Rb₂MnSnTe₄ (space group Fddd, orthorhombic) was studied in r2SCAN+rVV10, where its energy above hull (E_hull) equals 27 meV per atom, its cohesive energy per atom equals 3.09 eV per atom, its ρ_calc equals 4.57 g/cm^3 and its ΔE_f with SOC equals -0.762 eV per atom. Within r2SCAN+U, Mn3V2O8 (space group Cmce) is found to have an average linear thermal expansion coefficient at room temperature of 8.2 10⁻⁶/K, an average linear thermal expansion coefficient between 300 and 1000 K of 9.3 10⁻⁶/K, a coefficient of thermal expansion at room temperature in the full quasiharmonic approximation of 8.5 10⁻⁶/K, an average Gruneisen parameter at room temperature of 1.03, a (∂P/∂T)_V at room temperature of 2.7 MPa/K and a ΔV_ZP/V_static of 0.65 % of volume.